Calculated properties

Mo4Al in No. 87 by PET-OMat-S (machine-learned potential) -> elastic stiffness c44 110.0 GPa, Poisson's ratio νH in the Hill approximation 0.308, vL (polycrystal) 6.249 km s⁻¹, aggregate shear-wave velocity VS 3.289 km s⁻¹, θD from the mean sound velocity 438.4 K
CoAgAu5 in No. 160 by EAM (force field) -> elastic stiffness c44 28.68 GPa, Poisson's ratio νH in the Hill approximation 0.400, vL (polycrystal) 3.472 km s⁻¹, aggregate shear-wave velocity VS 1.418 km s⁻¹, θD from the mean sound velocity 189.1 K